First-principles data

WGeO4 [#166] by PET-OMat-S (machine-learned potential) → volume of the conventional unit cell (hexagonal axes) 1087 Å³, number of formula units Z 6
Ca3Ag(CO3)4 [#5] by DFT (r2SCAN) → volume of the conventional unit cell (40 atoms) 504.8 Å³